1. CuAgSn8 [#21]: DFT (r2SCAN) lowest optical phonon frequency at Γ (imaginary shown as negative) 33.70 1/cm
2. WSiO4 [#109]: DFT (r2SCAN) lowest optical phonon frequency at Γ (imaginary shown as negative) 91.12 1/cm
3. Mg4ZnO5 [I4/mmm], +1.2% biaxial strain in the (001) plane: DFT (PBEsol) lowest optical phonon frequency at Γ (imaginary shown as negative) 130.2 1/cm, average κL at room temperature 16.60 W m-1 K-1, 300 K lattice thermal conductivity (LTC) transverse to the c axis 18.15 W m-1 K-1, isotropic average of the lattice thermal conductivity tensor at room temperature in the absence of isotopic disorder 17.15 W m-1 K-1
4. GeSi3 [#115]: DFT (r2SCAN) lowest optical phonon frequency at Γ (imaginary shown as negative) 129.2 1/cm, average κL at room temperature 86.94 W m-1 K-1, 300 K lattice thermal conductivity (LTC) transverse to the c axis 92.60 W m-1 K-1, isotropic average of the lattice thermal conductivity tensor at room temperature in the absence of isotopic disorder 97.50 W m-1 K-1 [experiment: Si0.75Ge0.25 (alloy, amorphous): thermal conductivity 0.76 W/(m K) (298 K, sputtered film, out-of-plane), thermal conductivity 0.76 W/(m K) (298 K, cross-plane, sputtered film)]
5. MgCdO2 [#166]: r2SCAN+D4 lowest optical phonon frequency at Γ (imaginary shown as negative) 163.5 1/cm, orientationally averaged electronic relative permittivity εr,∞ 4.166, static refractive index n(0) averaged over directions 2.041, birefringence (ne − no) 0.035
6. KAuGe2 [#123]: DFT (PBEsol) lowest optical phonon frequency at Γ (imaginary shown as negative) -70.01 1/cm
7. TiCu2 [#191]: DFT-LDA lowest optical phonon frequency at Γ (imaginary shown as negative) 80.23 1/cm
8. Pd5Sn [#12]: PET-OMat-S (machine-learned potential) lowest optical phonon frequency at Γ (imaginary shown as negative) 96.04 1/cm
9. Al5AsSb4 [R3m], +2% uniaxial strain along [1-100]: hybrid DFT (HSE06) lowest optical phonon frequency at Γ (imaginary shown as negative) 40.90 1/cm
10. RhPt2Al2 [P-3m1]: DFT (PBEsol) lowest optical phonon frequency at Γ (imaginary shown as negative) 114.1 1/cm
11. Ag2AuTlTiSe4 [#111]: HSE12 lowest optical phonon frequency at Γ (imaginary shown as negative) 25.48 1/cm
12. FeIr2Cd3 [P4/mmm], on the lattice of FeIr2Al3: hybrid DFT (HSE06) lowest optical phonon frequency at Γ (imaginary shown as negative) 121.3 1/cm
13. In5As4Sb [#119]: DFT (PBEsol) lowest optical phonon frequency at Γ (imaginary shown as negative) 34.75 1/cm
14. CdZn6Te7 [R3m]: PET-OMAD-S (machine-learned potential) lowest optical phonon frequency at Γ (imaginary shown as negative) 21.65 1/cm, average κL at room temperature 6.993 W m-1 K-1, 300 K lattice thermal conductivity (LTC) transverse to the c axis 7.546 W m-1 K-1, phonon thermal conductivity along the c-axis at room temperature 5.888 W m-1 K-1, isotropic average of the lattice thermal conductivity tensor at room temperature in the absence of isotopic disorder 7.188 W m-1 K-1
15. KLi2AsS4 [I-42m]: DFT (PBEsol) lowest optical phonon frequency at Γ (imaginary shown as negative) 78.05 1/cm, orientationally averaged electronic relative permittivity εr,∞ 4.619, static refractive index n(0) averaged over directions 2.149, birefringence (ne − no) -0.004
16. V5W4Cr [#123]: PET-OMat-S (machine-learned potential) lowest optical phonon frequency at Γ (imaginary shown as negative) 35.93 1/cm